We ran PBEsol on B2Te5 (space group I4/m) and found that its volume of the conventional unit cell is 356.0 Å³ and its number of formula units Z is 2.

We ran r2SCAN on Rb3TeH (space group Pm-3m) and found that its volume of the conventional unit cell is 176.4 Å³ and its number of atoms in the cell is 5.

When ZrNbTi2Si4 (space group Pmm2) is calculated with PBEsol, the volume of the conventional unit cell (Z = 1) is 122.8 Å³.

We ran PBE on Lu2BiO4Cl (space group Cmcm) and found that its volume of the conventional unit cell is 512.6 Å³ and its number of formula units Z is 4.

We ran PBEsol on Ruddlesden-Popper barium orthostannate and found that its volume of the conventional unit cell (14 atoms) is 227.0 Å³.

We ran LAK on Cu2TlTe2 (space group I4/mmm) and found that its volume of the conventional unit cell (Z = 2) is 273.0 Å³.

We ran SevenNet-l3i5 (machine-learned potential) on Y2CoPt (space group P4/mmm) and found that its volume of the conventional unit cell is 81.59 Å³, its number of atoms in the cell is 4 and its volume per atom is 20.40 Å³.

When K2Hf3OF12 (space group R-3m) is calculated with r2SCAN, the volume of the conventional unit cell (hexagonal axes, Z = 6) is 1455 Å³.

We ran PBEsol on AgLiNb2O6 (space group R3) and found that its volume of the conventional unit cell (hexagonal axes) is 342.9 Å³, its number of formula units Z is 3 and its volume per atom is 11.43 Å³.

When Tl3InV2Cl9 (space group C2/m) is calculated with r2SCAN+U+rVV10, the volume of the conventional unit cell is 835.8 Å³ and the number of formula units Z is 2.

We ran MACE-MPA-0 (machine-learned potential) on ZrSi4C3Ge2 (space group P3m1) and found that its volume of the conventional unit cell (10 atoms) is 144.5 Å³.

When MoW5 (space group Cmmm) is calculated with EAM (force field), the volume of the conventional unit cell (12 atoms) is 190.5 Å³.

When LiY6Al5 (space group Cmmm) is calculated with r2SCAN, the volume of the conventional unit cell is 568.3 Å³ and the number of atoms in the cell is 24.

We ran r2SCAN on Hf3VFe4 (space group P4/mmm) (remark: doubtful) and found that its volume of the conventional unit cell is 120.2 Å³ and its number of atoms in the cell is 8.

When BiSbSSeTe (space group Pm) is calculated with rev-vdW-DF2, the volume of the conventional unit cell is 295.3 Å³, the number of formula units Z is 2 and the volume per atom is 29.53 Å³.

When Pd12Al3Cd (space group Im-3m) is calculated with r2SCAN, the volume of the conventional unit cell is 477.0 Å³, the number of formula units Z is 2 and the volume per atom is 14.91 Å³.

When TlScSe2 (space group R-3m) is calculated with HSE06, the volume of the conventional unit cell (hexagonal axes) is 314.5 Å³, the number of formula units Z is 3 and the volume per atom is 26.21 Å³.

We ran r2SCAN on LaNi6Si4 (space group P-6m2) and found that its volume of the conventional unit cell is 142.9 Å³ and its number of atoms in the cell is 11.

When Hf3Ni3Sb4 (space group I-43d) is calculated with PBEsol, the volume of the conventional unit cell is 724.4 Å³ and the number of atoms in the cell is 40.

We ran r2SCAN on SrPdCuZn (space group R3m) and found that its volume of the conventional unit cell (hexagonal axes, Z = 3) is 257.2 Å³.

We ran PET-OMat-S (machine-learned potential) on Tl2MnBr6 (space group Fm-3m) and found that its volume of the conventional unit cell is 1141 Å³ and its number of atoms in the cell is 36.

When LaCu3Sb2 (space group P-3m1) is calculated with PET-OMat-S (machine-learned potential), the volume of the conventional unit cell (6 atoms) is 122.6 Å³.

When bcc nickel is calculated with SevenNet-l3i5 (machine-learned potential), the volume of the conventional unit cell (2 atoms) is 21.73 Å³ and the volume per atom is 10.86 Å³.

When CoAlO3 (space group R-3) is calculated with r2SCAN+U+rVV10, the volume of the conventional unit cell (hexagonal axes) is 254.7 Å³, the number of atoms in the cell is 30 and the volume per atom is 8.490 Å³.

When MgB4 (space group Pnma) is calculated with AM05, the volume of the conventional unit cell is 176.4 Å³, the number of formula units Z is 4 and the volume per atom is 8.820 Å³.

When Co2Pt2NiAl (space group P4mm) is calculated with r2SCAN, the volume of the conventional unit cell is 76.38 Å³, the number of atoms in the cell is 6 and the volume per atom is 12.73 Å³.

We ran r2SCAN on Zr4CrC2N3 (space group I4mm) (remark: not the ground state; doubtful) and found that its volume of the conventional unit cell (20 atoms) is 238.6 Å³ and its volume per atom is 11.93 Å³.

When TaSbSe5 (space group I4mm) is calculated with PBEsol, the volume of the conventional unit cell (14 atoms) is 625.0 Å³ and the volume per atom is 44.64 Å³.

We ran r2SCAN on K6Ni2O7 (space group P-1) and found that its volume of the conventional unit cell is 261.9 Å³ and its number of formula units Z is 1.

When GaV2O4F (space group C2/m) is calculated with r2SCAN+U, the volume of the conventional unit cell is 399.0 Å³ and the number of atoms in the cell is 32.

We ran PBE on Mg2GeZnO4 (space group Amm2) and found that its volume of the conventional unit cell (16 atoms) is 222.9 Å³.

We ran MACE-MPA-0+D3(BJ) (machine-learned potential) on scandium aluminate (ScAlO3) (space group R3m) and found that its volume of the conventional unit cell (hexagonal axes, Z = 3) is 165.0 Å³.